Formula; Space group; Theory; Result
Cs3Pt4Sn2; Fmm2; r²SCAN+rVV10; "unit-cell volume 1392 Å³; number of atoms in the cell 36"
Ga2Sn3Cl8; C2/m; r²SCAN+rVV10; unit-cell volume (26 atoms) 774.3 Å³
ordered MnGa0.5Al0.5; P4/mmm; DFT (PBEsol); "unit-cell volume 49.37 Å³; number of atoms in the cell 4"
ordered Na0.5Li1.5Te; P-4m2; r2SCAN meta-GGA; unit-cell volume (6 atoms) 151.8 Å³
PdNi; P-6m2; r2SCAN meta-GGA; unit-cell volume (Z = 1) 26.19 Å³
Hf4NiIr; I422; r2SCAN meta-GGA; "unit-cell volume (Z = 2) 225.2 Å³; volume per atom 18.77 Å³"
TiTaMnPt; F-43m; HSE06 hybrid DFT; "unit-cell volume 240.1 Å³; number of formula units Z 4"
CdAs4; P2_1/c; r²SCAN+rVV10; "unit-cell volume (10 atoms) 241.1 Å³; volume per atom 24.11 Å³"
CdIn2GeSbAs3; Cm; DFT-LDA; "unit-cell volume (Z = 2) 432.8 Å³; volume per atom 27.05 Å³"
Al4AsSbBi2; P2/m; N12; "unit-cell volume 177.6 Å³; number of formula units Z 1"
In2GaAlS6; P-6m2; MACE-MPA-0 (machine-learned potential); "unit-cell volume 212.1 Å³; number of atoms in the cell 10"
HoCuSb2; P4/nmm; r2SCAN meta-GGA; unit-cell volume (8 atoms) 179.8 Å³
MoCrSi2; P21; DFT (PBEsol); "unit-cell volume 104.5 Å³; number of formula units Z 2"
Ca2GeSiN4; I-4; DFT (PBEsol); "unit-cell volume 198.8 Å³; number of formula units Z 2"
KInSe2; C2/c; r²SCAN+D4; "unit-cell volume 2027 Å³; number of formula units Z 16; volume per atom 31.67 Å³"
BaHfSe3; P-1; r2SCAN meta-GGA; "unit-cell volume 290.2 Å³; number of atoms in the cell 10; volume per atom 29.02 Å³"
TaNiCo4; F-43m; r²SCAN+rVV10; "unit-cell volume 283.0 Å³; number of atoms in the cell 24; volume per atom 11.79 Å³"
BaIrRhP2; I-4m2; DFT-LDA; "unit-cell volume (Z = 2) 190.2 Å³; volume per atom 19.02 Å³"
Ag3SbS4; I-42m; r2SCAN meta-GGA; unit-cell volume (Z = 2) 388.0 Å³
SnSeO5; C2/c; CHGNet 0.3.0 (machine-learned potential); "unit-cell volume 421.9 Å³; number of atoms in the cell 28; volume per atom 15.07 Å³"
CaC2; Cmcm; r2SCAN meta-GGA; "unit-cell volume 153.8 Å³; number of atoms in the cell 12"
K2TiO2(O2); Cc; HSE06 hybrid DFT; "unit-cell volume 505.1 Å³; number of formula units Z 4; volume per atom 18.04 Å³"
TiO2; Pnma; Buckingham (force field); unit-cell volume (Z = 4) 205.4 Å³
LiRhPdZn; F-43m; WC; "unit-cell volume 208.1 Å³; number of atoms in the cell 16"